## tetragonal Pr2ReO5 [I4/m, no. 87]
DFT-r2SCAN results
remark: 4f levels left out
energy above hull: 0.0 meV/atom
density: 7.71 g/cm³
formation energy with spin-orbit coupling: -2.955 eV/atom

## tetragonal Ca4La4IrRu [I4/mmm, no. 139], -0.5% isotropic strain within the (001) plane
DFT-PBEsol results
lowest optical phonon at the zone centre (negative if imaginary): -31.39 cm⁻¹